[r2SCAN] EuHg (space group Pm-3m), (110) surface, ending in EuHg over EuHg: E_surf = 0.7 J m⁻²
[MACE-MPA-0 (machine-learned potential)] Rh2Sn intermetallic (space group Pnma), (001) facet, 4.0 Å slab: E_surf = 1.4 J m⁻²
[r2SCAN+rVV10] (01-15) alpha-bismuth surface: E_surf = 0.4 J m⁻²; vs experimental value: Bi (phase not stated): mean surface energy = 0.5 J/m² (513 K)
[LDA] cadmium indium oxide (Cd2In2O5) (space group R3m), (11-20) facet, 3.5 Å slab (remark: doubtful: it includes the strain energy of another functional's geometry): E_surf = 0.9 J m⁻²
[r2SCAN] tantalum cobalt nitride (Ta4CoN2) (space group Cmcm), (010) facet: E_surf = 2.6 J m⁻²
[r2SCAN+rVV10] thallium thulium telluride (TlTmTe2) (space group R-3m), (01-12) facet, Te-terminated, with TlTm beneath: E_surf = 0.6 J m⁻²
[PBEsol] BaSrPtO3 (space group C2/m), (100) surface, 19.4 Å film: E_surf = 0.6 J m⁻²
[r2SCAN+rVV10] strontium indium arsenide (Sr3InAs3) (space group Pnma), (100) facet: E_surf = 0.6 J m⁻²
[r2SCAN+rVV10] titanium aluminum nitride (Ti5Al3N3) (space group P3m1), (0001) facet: E_surf = 1.2 J m⁻²
[r2SCAN+rVV10] copper indium telluride (CuIn5Te8) (space group C2), (001) facet (remark: may be polar): E_surf = 0.6 J m⁻²
[r2SCAN+rVV10] lithium aluminum germanide (LiAlGe6) (space group P-1), (310) facet: E_surf = 1.1 J m⁻²
[r2SCAN] (105) Sr2Mn2OSe2F2 surface (space group I4/mmm): E_surf = 0.6 J m⁻²
[PBEsol] iron aluminum germanide (Fe3AlGe) (space group R-3m), (10-11) facet, 12.6 Å slab: E_surf = 2.1 J m⁻²
[r2SCAN+rVV10] (221) Cu3AsTe4 surface (space group P-43m): E_surf = 0.5 J m⁻²
[r2SCAN+rVV10] NF3 (space group R3m), (10-11) surface: E_surf = 0.1 J m⁻²
[r2SCAN] sodium tantalum oxide (NaTa3O8) (space group P2_1/c), (014) facet: E_surf = 1.1 J m⁻²
[r2SCAN+rVV10] (001) C14H13AgBF4N5 surface (space group P-1), terminated by H (out of CH), with H (out of AgH), Ag (out of AgH), C (out of CH) and C beneath: E_surf = 0.4 J m⁻²
[r2SCAN+rVV10] (100) ZnGaAsS surface (space group Pmn2_1): E_surf = 0.8 J m⁻²
[r2SCAN+rVV10] (001) In2SbAs surface (space group I-42d), terminated by a half-occupied layer of In, with SbAs beneath: E_surf = 0.8 J m⁻²
[r2SCAN+rVV10] cesium sodium lead oxide (CsNaPbO3) (space group C2/c), (11-1) facet: E_surf = 0.7 J m⁻²
[r2SCAN] CsAuSn2 (space group Fd-3m), (111) surface: E_surf = 0.4 J m⁻²
[HSE06] Mg4NiCu2 intermetallic (space group R-3m), (0001) facet, 21.0 Å slab (remark: doubtful: it includes the strain energy of another functional's geometry): E_surf = 0.8 J m⁻²
[r2SCAN] ZrFe6Ga6 (space group Immm), (010) surface: E_surf = 1.7 J m⁻²
[r2SCAN] CoNiB (space group Fmmm), (311) surface: E_surf = 2.5 J m⁻²
[r2SCAN+rVV10] (11-2) K2Sb4S7 surface (space group C2/c): E_surf = 0.3 J m⁻²
[MACE-MPA-0 (machine-learned potential)] Sc3AuO6 (space group P-1), (100) surface, 12.7 Å film: E_surf = 1.3 J m⁻²
[r2SCAN+rVV10] (40-1) PbAs2Po4 surface (space group C2/m): E_surf = 0.4 J m⁻²
[LDA] Ba5AgZn4 intermetallic (space group P4/mmm), (110) facet, 11.3 Å slab (remark: doubtful: it includes the strain energy of another functional's geometry): E_surf = 0.7 J m⁻²
[r2SCAN] Ag2Zn2ThSiO4(AsO4)2 (space group C2/c), (010) surface: E_surf = 0.5 J m⁻²
[PET-OMat-S (machine-learned potential)] (100) Na2TlPS4 surface (space group I-42m), 14.1 Å slab: E_surf = 0.2 J m⁻²
[PBEsol] MoMn intermetallic (space group Fd-3m), (111) facet: E_surf = 3.3 J m⁻²
[r2SCAN] niobium iron boride (Nb2FeB2) (space group P4/mbm), (221) facet: E_surf = 3.4 J m⁻²